Calculations on CaIr2AlSi (space group P4/nmm) with r²SCAN yield a bulk modulus of 155 GPa.
With r2SCAN with spin–orbit coupling, we obtain for electrons in 2H-LiNbS2 (space group P63/mmc) (remark: The undoped crystal's own electrons and holes change the coefficient by 10 μV/K or more up to 10¹⁹ per cm³ at 900 K, and the second set's often at heavier doping and lower temperature too. Those values hang on the gap, and on giving electrons and holes the same relaxation time. r2SCAN usually makes a gap too narrow. HSE06 gives these bands a gap of 1.14 eV) a Seebeck coefficient at 900 K (doping 1e+18 per cm³) of -306 μV/K, a Seebeck coefficient at 900 K (doping 1e+19 per cm³) of -528 μV/K, a Seebeck coefficient at 900 K (doping 1e+20 per cm³) of -344 μV/K and a Seebeck coefficient at 900 K (doping 1e+21 per cm³) of -162 μV/K.
With r²SCAN, we obtain for Ti3CTe3 (space group P2_1/m) a states at the Fermi level per eV per atom of its element (Ti 3d) of 0.64, a states at the Fermi level per eV per atom of its element (C 2p) of 0.034, a states at the Fermi level per eV per atom of its element (Te 5s) of 0.005 and a states at the Fermi level per eV per atom of its element (Te 5p) of 0.18.
With r²SCAN, we obtain for Y3Ir2 (space group R-3) a states at the Fermi level per eV per atom of its element (Y 4d) of 0.54 and a states at the Fermi level per eV per atom of its element (Ir 5d) of 0.23.
Calculations on Y3Al2Sn2 (space group Immm) with r²SCAN yield a formation energy of -0.68 eV per atom.
With r2SCAN+U, we obtain for Cu6CoF12 (space group P-1) a net magnetic moment of 0.05 μB per atom.
With r2SCAN with HSE06 band edges, we obtain for N on O's site in corundum-type In2O3 (space group R-3c) (in the growth that favours it most) a formation energy with Fermi level at valence band top (charge +3) of -0.83 eV, a formation energy with Fermi level at valence band top (charge +2) of 0.29 eV, a formation energy with Fermi level at valence band top (charge 0) of 2.91 eV and a formation energy with Fermi level at valence band top (charge -1) of 5.16 eV.
Calculations on Lu3O4At (space group P4/mmm) with DD-PBE0 yield a computed band gap of 2.76 eV.
With HSE, we obtain for BaCaSeTe (space group P2/m) (Pm order with 67% unlike pairs) a density of 4.605 g/cm³ and a mean distance to the nearest neighbour of 3.200 Å.
Calculations on Ru vacancy hopping in L12 NbRu3 (path: the easiest) with r2SCAN on a learned potential's paths yield a migration barrier of 1.07 eV.
With r²SCAN, we obtain for La2Ni3PdSb4 (space group P-4m2) a colour CIELAB (L*) of 75, a colour CIELAB (a*) of 0.00, a colour CIELAB (b*) of 5 and a colour CIELAB (C*) of 5.
With r2SCAN+rVV10 with HSE06 band edges, we obtain for an Y substitutional on Th (YTh) in thorium nitride iodide (space group P4/nmm) (remark: further charges may be stable) a transition level above valence band (+3/-1) of 0.73 eV and a transition level below conduction band (+3/-1) of 2.99 eV.